Calculated properties

Crystal & Symmetry & Case & Method & Remark & Result & observed \\
\hline
Hf5Si3N & P63/mcm & (10-10) surface & PBEsol & - & electron work function 4.4 eV & - \\
HgSiSr$_4$ & P2$_1$/m, #11 & spin-orbit: if heavy & Eliashberg theory (on r²SCAN's linear response, with PBEsol's spin-orbit correction) & - & isotropic Eliashberg T$_c$ (r2SCAN, SOC-corrected where applicable) 0.0 K; anisotropic Eliashberg T$_c$ (r2SCAN, with any spin-orbit correction) 0.0 K; r2SCAN electron-phonon coupling constant λ including any spin-orbit correction 0.30; Allen-Dynes logarithmic average frequency ω$_{ln}$ (r2SCAN, any SOC correction included) 6.6 meV; γ (r2SCAN, with SOC correction if any) 8.65 mJ/(mol K²); electron–phonon coupling constant times mean square phonon energy 27 meV² & - \\
amorphous As$_{22}$Se$_{61}$Te$_{17}$ & - & - & r²SCAN+rVV10 & a learned potential made the glass; this method failed its lab check; its conductivities tend to be low & Allen–Feldman (AF) thermal conductivity at T = 300 K 0.139 W m-1 K-1; heat diffusivity at 300 K 0.107 mm²/s & - \\
AmFr$_5$O$_6$ & C2/m, #12 & - & r2SCAN & - & average net Bader charge per Fr atom 0.84 e; average net Bader charge per Am atom 2.54 e; average net Bader charge per O atom -1.12 e & - \\
In$_3$LaY$_2$ & P4/mmm, #123 & - & r2SCAN & - & bulk modulus B 58 GPa & - \\
F$_6$MgNi$_2$ & P4$_2$/mnm, #136 & temperature: 300, grain: 20 & Boltzmann equation in r²SCAN+U & - & r2SCAN+U BTE mode-averaged phonon linewidth normalized by frequency at 300 K 1.30 %; wave-like tunneling fraction of the lattice thermal conductivity at 300 K from the Boltzmann transport equation with r2SCAN+U 3.59 % & - \\
Ga$_3$Ir deposited on a-HfO$_2$ & - & - & r2SCAN & a learned potential made the glass; this method failed a lab check: effective work function on HfO₂ & effective work function 3.816 eV & - \\
PdAu2Sb6 & P-31m & - & r²SCAN+rVV10 & - & DOS at the Fermi level 0.37 per eV per atom & - \\
InO$_7$SbY$_2$ & Imma, #74 & - & r2SCAN & - & Fröhlich coupling constant α for electrons 1.91; conduction-band polaron binding energy 117 meV; electron-polaron mass m$_{pol}$ 0.55 m₀; hole Fröhlich parameter α$_h$ 3.63; hole polaron stabilization energy 229 meV; polaron effective mass m$_p$* (holes) 3.6 m₀ & - \\
cubic SrTiO3 & Pm-3m & - & HSE06+D3 & - & formation enthalpy -3.4 eV/atom & formation enthalpy = -397 kcal/mol (perovskite, 298 K) \\
Ca2Mo3O8 & P-1 & - & r²SCAN+U & - & shear elastic modulus 48.5 GPa; E-modulus 129 GPa; Poisson's ratio σ 0.33; volumetric mass density 4.72 g/cm³; hydrostatic bulk modulus 123 GPa; universal elastic anisotropy index 0.57 & - \\
CF$_3$LiO$_3$S & P2$_1$/c, #14 & - & r²SCAN+rVV10 & - & phonon free energy F$_{ph}$(50 K) 96 meV per atom; phonon free energy F$_{ph}$(100 K) 93 meV per atom; phonon free energy F$_{ph}$(200 K) 82 meV per atom; phonon free energy F$_{ph}$(298 K) 64 meV per atom; phonon free energy F$_{ph}$(600 K) -20 meV per atom; phonon free energy F$_{ph}$(1000 K) -182 meV per atom & - \\
Al$_3$AuNb$_2$ & P6$_3$/mmc, #194 & - & r2SCAN & - & spectral position of the reflectivity minimum 390 nm; reflectivity at the bottom of the spectral dip 45 % & - \\
Zn2MnTa2O8 & C2/c & (100) surface, ending in Zn over O & r²SCAN+U & - & E$_{surf}$ 0.7 J/m2 & - \\
Cs$_2$GaSSe$_4$Ta & C2, #5 & - & r²SCANh & - & magnetization M 0.0 μB/atom & - \\
Gd$_2$La$_2$N$_3$O & Pm, #6 & - & PBEsol & - & volumetric mass density 8.381 g/cm³; nearest-neighbor distance averaged over all atoms 2.488 Å; unit cell dimension a 6.164 Å; b-axis lattice constant 3.559 Å; unit-cell parameter c 6.221 Å; angle between the a and c axes of the conventional cell 109.2 ° & - \\